Calculated properties

Li₂TeO₄ (lithium tellurate) in P4₁22, tetragonal by r2SCANh => magnetic moment 0.0 Bohr magnetons per atom
Ba₂Mn₂PuN₆ in R3̄m, rhombohedral by r²SCAN => magnetic moment 0.0 Bohr magnetons per atom
Ni2O(PO4) in I41/amd by r2SCAN+U => magnetic moment 0.4 Bohr magnetons per atom
Fe₃Si (triiron silicide) in Pm3̄n, cubic by r²SCAN => magnetic moment 1.9 Bohr magnetons per atom; vs experiment: Fe3Si (D0_3 (AlFe3 type), Fm-3m): saturation moment per atom 1.21 μB (6.5 K)
CaNi₃(CO₃)₄ in R32, rhombohedral by r2SCAN+U => magnetic moment 0.1 Bohr magnetons per atom
Co₃Sb₄O₆F₆ in R3, rhombohedral by r2SCAN+U => magnetic moment 0.0 Bohr magnetons per atom
NaHf₃TaC₃S₂ in R3m, rhombohedral by r²SCAN => magnetic moment 0.0 Bohr magnetons per atom
NiCo₅Ge₃ in P6₃/mcm, hexagonal, under 4 GPa by PBEsol => magnetic moment 0.2 Bohr magnetons per atom
Sc₅Al₂Sb in I4/mcm, tetragonal by r²SCAN => magnetic moment 0.0 Bohr magnetons per atom
CaMn₂F₆ in Immm, orthorhombic by r2SCAN+U => magnetic moment 0.0 Bohr magnetons per atom
Ag₇(SeO₄)₄ in Pm, monoclinic by r²SCAN (remark: the magnetic order is undecided) => magnetic moment 0.0 Bohr magnetons per atom
Fe₂CoBe in F4̄3m, cubic by r²SCAN => magnetic moment 1.6 Bohr magnetons per atom